Computed values

Task: estimate the HSE06 result for a substitutional Li impurity at the Cd site in Cu2CdSnTe2S2 (Fmm2, orthorhombic).
Answer: acceptor ionization energy (0/-) 0.03 eV and (0/-) thermodynamic transition level below the conduction band edge 0.53 eV

Task: estimate the HSE06 result for a substitutional F impurity at the S site in CuScSb2S5 (Cmc21, orthorhombic) (site 4a at 0 0.15 0.43).
Answer: (+/-) thermodynamic transition level above the valence band edge 1.20 eV and (+/-) thermodynamic transition level below the conduction band edge 0.38 eV

Task: estimate the r2SCAN with HSE06 band edges result for C on N's site in Li8N2Te (I41md).
Answer: (+/0) thermodynamic transition level above the valence band edge 0.77 eV, donor ionization energy (+/0) 2.62 eV, acceptor ionization energy (0/-) 1.96 eV and (0/-) thermodynamic transition level below the conduction band edge 1.43 eV

Q: What does HSE06 give for an Ag vacancy in BaAgAs (P63/mmc, hexagonal)?
A: The acceptor ionization energy (0/-) is 0.00 eV and the (0/-) thermodynamic transition level below the conduction band edge is 0.69 eV.

Task: estimate the HSE06 result for a substitutional Co impurity at the Cd site in Ca9CdO10 (C2/m, monoclinic) (remark: further charges may be stable).
Answer: (2+/+) thermodynamic transition level above the valence band edge 0.31 eV, (2+/+) thermodynamic transition level below the conduction band edge 4.78 eV, (+/0) thermodynamic transition level above the valence band edge 1.13 eV, donor ionization energy (+/0) 3.96 eV, acceptor ionization energy (0/-) 4.01 eV and (0/-) thermodynamic transition level below the conduction band edge 1.08 eV

Task: estimate the DD-RSH-CAM result for a substitutional K impurity at the Ba site in Ba2GeO4 (barium orthogermanate) (P21/c, monoclinic) (site 4e at 0.32 0.66 0.58).
Answer: (+/0) thermodynamic transition level above the valence band edge 1.59 eV, donor ionization energy (+/0) 5.97 eV, acceptor ionization energy (0/-) 2.26 eV and (0/-) thermodynamic transition level below the conduction band edge 5.30 eV

Q: What does HSE06 give for Er on Ca's site in CaSnO3 (Pnma) (remark: further charges may be stable; 4f levels left out)?
A: The (+/0) thermodynamic transition level above the valence band edge is 4.16 eV and the donor ionization energy (+/0) is 0.02 eV.

Task: estimate the r2SCAN with HSE06 band edges result for a substitutional Li impurity at the Sr site in SrAl2GeO6 (C2/c, monoclinic) (remark: further charges may be stable).
Answer: acceptor ionization energy (0/-) 1.49 eV and (0/-) thermodynamic transition level below the conduction band edge 4.12 eV

Q: What does DD-RSH-CAM give for a S-on-Ge antisite defect in beta-germanium(IV) sulfide (P21/c, monoclinic) (site 4e at 0.34 0.5 0.7) (remark: further charges may be stable)?
A: The (2+/+) thermodynamic transition level above the valence band edge is 0.49 eV, the (2+/+) thermodynamic transition level below the conduction band edge is 3.89 eV, the (+/0) thermodynamic transition level above the valence band edge is 1.87 eV, the donor ionization energy (+/0) is 2.52 eV, the (0/2-) thermodynamic transition level above the valence band edge is 3.01 eV and the (0/2-) thermodynamic transition level below the conduction band edge is 1.37 eV.

Q: What does HSE06 give for interstitial H in MgCdTe2 (Pmn21)?
A: The (+/-) thermodynamic transition level above the valence band edge is 1.28 eV and the (+/-) thermodynamic transition level below the conduction band edge is 1.08 eV.

Task: estimate the r2SCAN result for a vacancy of O next to a vacancy of O in cubic Y2O3 (Ia-3).
Answer: (4+/3+) thermodynamic transition level above the valence band edge 1.69 eV, (3+/2+) thermodynamic transition level above the valence band edge 2.02 eV, (2+/+) thermodynamic transition level above the valence band edge 2.85 eV, (+/0) thermodynamic transition level above the valence band edge 3.87 eV and acceptor ionization energy (0/-) 4.38 eV

Task: estimate the PBE0 result for a complex of interstitial H and a substitutional Y impurity at the Hf site in HfSiO4 (hafnium orthosilicate) (I41/amd, tetragonal).
Answer: (+/0) thermodynamic transition level above the valence band edge 0.41 eV and (0/2-) thermodynamic transition level above the valence band edge 5.52 eV